First-principles data

DFT-HSE06 run on trigonal Na2PtC2 (P-3m1, #164) finished: computed electronic band gap = 0.91 eV
DFT-r2SCAN run on cubic AlTiGeF9 (F23, #196) finished: computed electronic band gap = 5.11 eV
DFT-r2SCAN run on rhombohedral LaHfPd2 (R-3m, #166) finished: computed electronic band gap = 0.00 eV
DFT-HSE06 run on CoCu2Al3 (P3m1), (11-20) surface, 4.1 Å film finished: computed electronic band gap = 0.00 eV
DFT-HSE06 run on monoclinic Zn2P2Se6 (C2/m, #12) finished: computed electronic band gap = 2.17 eV
DFT-HSE06 run on monoclinic AuPuBr6 (C2/m, #12) finished: computed electronic band gap = 1.03 eV
MGGAC run on trigonal RbGeO6I(11-20) surface (P312, #149), 7.6 Å slab finished: computed electronic band gap = 1.95 eV
B3LYP run on rhombohedral Ce15B8N25 (R-3c, #167) finished: computed electronic band gap = 0.81 eV